Calculated properties

r2SCAN+rVV10 with HSE06 band edges predicts that wolframite NiWO4(010)/rhombohedral Al2O3(01-12) has a valence band discontinuity ΔE_v (positive if higher in NiWO4) of -0.183 eV and a conduction band discontinuity ΔE_c (positive if higher in NiWO4) of -4.49 eV. r2SCAN+rVV10 with HSE06 band edges predicts that GaSe(0001) (P63/mmc)/tetragonal Bi2O2Se(101) has a valence band discontinuity ΔE_v (positive if higher in GaSe) of -0.610 eV.